When ZrCu2P2 (10-11) [P-3m1] (outermost layer Cu, subsurface P) is calculated with r2SCAN, the outer atoms move out from slab middle (Cu) is -0.58 Å.
We ran r2SCAN on the Ta 4f core level of Ta2W2O11 [R-3m] (reference: tantalum, in space group 229) and found that its binding energy from the valence band top is 23.62 eV, its binding energy shift is 2.02 eV, its initial state part of the shift is 0.10 eV and its screening part of the shift is 1.92 eV.
We ran r²SCAN + SOC on holes in Cu2ZrS3 [C2/m] (remark: The undoped crystal's own electrons and holes change the coefficient by 10 μV/K or more up to 10¹⁸ per cm³ at 600 K and up to 10¹⁹ at 900 K, and the second set's often at heavier doping and lower temperature too. Those values, of which some even have their sign reversed, hang on the gap, and on giving electrons and holes the same relaxation time. r2SCAN usually makes a gap too narrow) and found that its highest power factor over relaxation time (300 K) is 12 ×10¹⁰ W/(m K² s), its highest power factor over relaxation time (600 K) is 29 ×10¹⁰ W/(m K² s) and its highest power factor over relaxation time (900 K) is 42 ×10¹⁰ W/(m K² s).
When Li2BaMg2Ge2 [R-3m] is calculated with r²SCAN + SOC (remark: The undoped crystal's own electrons and holes change the coefficient by 10 μV/K or more up to 10²⁰ per cm³ at 300 K, up to 10²⁰ at 600 K and up to 10²⁰ at 900 K, and the second set's often at heavier doping and lower temperature too. Those values, of which some even have their sign reversed, hang on the overlap, and on giving electrons and holes the same relaxation time. r2SCAN can close a real gap. HSE06 gives these bands no gap), the undoped Seebeck coefficient with scattering by density of states (300 K) is -16 μV/K, the undoped Seebeck coefficient with scattering by density of states (600 K) is -16 μV/K and the undoped Seebeck coefficient with scattering by density of states (900 K) is -17 μV/K.